* V3O4 in #69: r2SCAN+U volume of the conventional unit cell (28 atoms) 282.8 Å³
* Ru2As3Bi in Pm: PBEsol conventional cell volume (6 atoms) 109.8 Å³
* TiSnN2 in #166: SevenNet-l3i5 (machine-learned potential) volume of the conventional unit cell (hexagonal axes) 150.8 Å³, number of atoms in the cell 12
* Pt2YCaP2 in #164: r²SCAN unit-cell volume (6 atoms) 116.8 Å³
* RuTh2Si3 in #44: r2SCAN+rVV10 unit cell volume (12 atoms) 244.9 Å³
* AgLiS in #216: r²SCAN unit cell volume 214.3 Å³, number of atoms in the cell 12
* Y11NaC6 in #8: r²SCAN unit-cell volume 843.1 Å³, number of formula units Z 2
* HfZrNb2O8 in Cm: r²SCAN unit-cell volume 317.8 Å³, number of atoms in the cell 24
* MgS in P63mc: PBE unit-cell volume (12 atoms) 276.7 Å³
* VHfSi in #129: r²SCAN volume of the conventional unit cell (Z = 2) 95.04 Å³
* ZnK2GeCl6 in #146: r2SCAN+SOC unit-cell volume (hexagonal axes) 954.8 Å³, number of atoms in the cell 30, volume per atom 31.83 Å³
* Sn3Se2I2 in #12: OFR2 volume of the unit cell 471.1 Å³, number of atoms in the cell 14
* ZrN in #216: PW91 volume of the unit cell (8 atoms) 122.8 Å³
* Ta3Ti in Fm-3m: r²SCAN volume of the unit cell (Z = 4) 284.5 Å³
* Mg6Si2SO in #12: MACE-MPA-0 (machine-learned potential) conventional cell volume (20 atoms) 374.4 Å³, volume per atom 18.72 Å³
* TiGe3Si2N8 in Pm: r²SCAN conventional cell volume 166.8 Å³, number of formula units Z 1
* B3Al2P3As2 in #44: PET-MAD-S 1.6 (machine-learned potential) cell volume V 314.0 Å³, number of atoms in the cell 20
* MnNiO2 in #227: r2SCAN+U cell volume (Z = 16) 638.1 Å³, volume per atom 9.970 Å³
* RuLaSi in #129: r²SCAN cell volume 129.7 Å³, number of formula units Z 2, volume per atom 21.62 Å³
* MoSi2-type CuHf2: r2SCAN+rVV10 unit cell volume 109.9 Å³, number of formula units Z 2, volume per atom 18.31 Å³
* ScPdSn in F-43m: PBEsol cell volume V 253.2 Å³, number of atoms in the cell 12, volume per atom 21.10 Å³
* Cu2Pt3Nd in #191: r²SCAN unit-cell volume (6 atoms) 102.4 Å³
* SrCdBiF in P4/nmm: SevenNet-l3i5 (machine-learned potential) (remark: doubtful: it relaxed to a cell whose proportions differ from the given one's by over 8%) volume of the unit cell (8 atoms) 208.3 Å³
* Nb3WO8 in Pm-3m: LDA cell volume 118.2 Å³, number of formula units Z 1
* PtLi2O3 in #12: SevenNet-0+D3(BJ) (machine-learned potential) unit cell volume (24 atoms) 220.9 Å³, volume per atom 9.206 Å³
* orthorhombic MgSiN2: r²SCAN volume of the unit cell (Z = 4) 169.6 Å³, volume per atom 10.60 Å³
* Ca4LaO(BO3)3 in Cm: BLYP conventional cell volume (Z = 2) 489.2 Å³
* GaN: LDA cell volume (Z = 2) 44.32 Å³
* Ag2CsCl2I in #11: PET-OMat-S (machine-learned potential) unit cell volume 433.6 Å³, number of formula units Z 2
* BaP3 in #12: r2SCAN+rVV10 unit cell volume 418.1 Å³, number of formula units Z 4, volume per atom 26.13 Å³
* Bi3Mg2Na6Sb4 in #129: r²SCAN volume of the conventional unit cell 837.3 Å³, number of formula units Z 2, volume per atom 27.91 Å³
* PtSnO4 in #65: PBEsol unit-cell volume 138.1 Å³, number of formula units Z 2, volume per atom 11.51 Å³